DFT results

Task: estimate the EAM (force field) result for Cu$_2$FePd$_4$Pt$_2$ (Imm2).
Answer: volume of the unit cell 244.8 Å³, number of formula units Z 2 and volume per atom 13.60 Å³

Task: estimate the r2SCAN meta-GGA result for ClILa$_2$O$_2$ (P4mm).
Answer: volume of the unit cell (6 atoms) 139.6 Å³

Q: What does r²SCAN+D3(BJ) give for BrDyS (Pmmn)?
A: The cell volume V (6 atoms) is 174.5 Å³ and the volume per atom is 29.08 Å³.

Q: What does HSE06+D3 give for Mn5Si3-type Zr5Si3 (P63/mcm)?
A: The cell volume V (16 atoms) is 291.5 Å³.

Q: What does r²SCAN+SOC give for TaMoN (P4/nmm)?
A: The volume of the conventional unit cell is 73.97 Å³ and the number of atoms in the cell is 6.

Task: estimate the GGA-PBE result for InNbO4 (P-4m2).
Answer: cell volume 70.45 Å³ and number of atoms in the cell 6

Q: What does MACE-MPA-0 (machine-learned potential) give for CP$_2$Ta$_3$ (Amm2) (remark: doubtful: it relaxed to a cell whose proportions differ from the given one's by over 8%)?
A: The unit cell volume is 355.7 Å³ and the number of atoms in the cell is 24.

Task: estimate the r²SCANh result for Cs$_3$IO$_5$ (P4/nmm).
Answer: unit cell volume 400.3 Å³ and number of atoms in the cell 18

Task: estimate the r2SCAN meta-GGA result for Mn$_4$NiSn$_4$ (P4/mcc).
Answer: conventional cell volume (18 atoms) 375.8 Å³

Q: What does r²SCAN+rVV10 give for Pt$_2$Te$_2$Zn (R-3m)?
A: The unit-cell volume (hexagonal axes, 15 atoms) is 306.6 Å³.

Q: What does r2SCAN meta-GGA give for Ac2MgO4 (I4/mmm)?
A: The unit cell volume (14 atoms) is 205.5 Å³.

Q: What does r²SCAN+rVV10 give for I$_2$La (P2$_1$/m)?
A: The volume of the unit cell (6 atoms) is 247.8 Å³.

Q: What does GGA-PBE give for As$_4$Nb$_3$P$_4$Ta (Cm)?
A: The volume of the conventional unit cell is 416.7 Å³, the number of atoms in the cell is 24 and the volume per atom is 17.36 Å³.

Task: estimate the PBE+U result for Ni2Ge2O7 (C2/m).
Answer: unit-cell volume 259.4 Å³, number of formula units Z 2 and volume per atom 11.79 Å³

Q: What does r2SCAN meta-GGA give for YCo4As2 (P42/mnm)?
A: The unit cell volume (Z = 2) is 198.4 Å³ and the volume per atom is 14.17 Å³.

Q: What does r²SCAN+rVV10 give for Lu$_2$PbS$_4$ (Fd-3m)?
A: The unit cell volume is 1490 Å³ and the number of formula units Z is 8.